Calculated properties

1. CsCl-type ScPd: r2SCAN strongest Raman line efficiency 0 ×10⁻⁹ per cm per sr, total Raman efficiency 0 ×10⁻⁹ per cm per sr